With r²SCAN, we obtain for InZn3CuS5 (C2221) a conventional cell volume (Z = 4) of 808.0 Å³.

With r²SCAN, we obtain for PuH3 (I4/mmm) a conventional cell volume (8 atoms) of 74.32 Å³.

With r²SCAN, we obtain for In2MgF4 (I4/mmm) a conventional cell volume (Z = 2) of 231.1 Å³.

With GGA-PBEsol, we obtain for Al8Fe7 (C2221) a conventional cell volume of 767.4 Å³ and a number of atoms in the cell of 60.

With r²SCAN, we obtain for AuFe4Ti (F-43m) (remark: doubtful) a conventional cell volume (Z = 4) of 322.2 Å³ and a volume per atom of 13.43 Å³.

With GGA-PBE, we obtain for manganosite (MnO) (remark: not the ground state) a conventional cell volume (8 atoms) of 87.92 Å³.

Calculations on Pb2TiZrO6 (Pmm2) with SevenNet-0 (machine-learned potential) yield a conventional cell volume of 145.0 Å³, a number of formula units Z of 1 and a volume per atom of 14.50 Å³.

With rev-vdW-DF2, we obtain for AlAgSTe (Cc) a conventional cell volume of 416.6 Å³ and a number of formula units Z of 4.

With r²SCAN, we obtain for AgLaSrS3 (C2/m) a conventional cell volume (24 atoms) of 604.1 Å³.

With vdW-DF2, we obtain for AgTlSe2 (P-31m) a conventional cell volume (24 atoms) of 801.8 Å³.

Calculations on Cr4PbS8 (C2/m) with r²SCAN yield a conventional cell volume of 561.3 Å³, a number of formula units Z of 2 and a volume per atom of 21.59 Å³.

Calculations on HgCsTeO3 (R-3m) with r²SCAN yield a conventional cell volume (hexagonal axes, Z = 6) of 887.4 Å³ and a volume per atom of 24.65 Å³.

Calculations on Ti3GaBe2 (P-3m1) with r²SCAN yield a conventional cell volume of 82.08 Å³ and a number of formula units Z of 1.

Calculations on Rb4TeSe (P4/mmm) with PBEsol+D3(BJ)-ATM yield a conventional cell volume of 259.1 Å³ and a number of formula units Z of 1.

With r2SCAN+U, we obtain for PuAgF5 (C2/c) a conventional cell volume (28 atoms) of 402.4 Å³ and a volume per atom of 14.37 Å³.

With GGA-PBEsol, we obtain for Co2Mn (P-3m1) a conventional cell volume of 29.94 Å³ and a number of formula units Z of 1.

With r²SCAN, we obtain for PdOsNb6 (Pm-3) a conventional cell volume (8 atoms) of 137.4 Å³.

Calculations on Ag2TeS3 (Cc) with r2SCAN+rVV10 yield a conventional cell volume of 542.2 Å³ and a number of formula units Z of 4.

Calculations on Mn4N (Pm-3m) with GGA-PBEsol yield a conventional cell volume of 50.05 Å³ and a number of atoms in the cell of 5.

Calculations on L12 PtFe3 with revPBE+D3 yield a conventional cell volume of 50.20 Å³, a number of atoms in the cell of 4 and a volume per atom of 12.55 Å³.

With SCAN, we obtain for KCdI2Br (P4/mmm) a conventional cell volume (Z = 1) of 192.0 Å³ and a volume per atom of 38.41 Å³.

Calculations on SnGe6C (R3m) with r²SCAN yield a conventional cell volume (hexagonal axes) of 506.7 Å³ and a number of formula units Z of 3.

Calculations on Pd6Ba5Ge6 (Im-3m) with r²SCAN yield a conventional cell volume of 824.8 Å³ and a number of formula units Z of 2.

Calculations on half-Heusler CoHfSb with BEEF-vdW yield a conventional cell volume of 225.4 Å³ and a number of atoms in the cell of 12.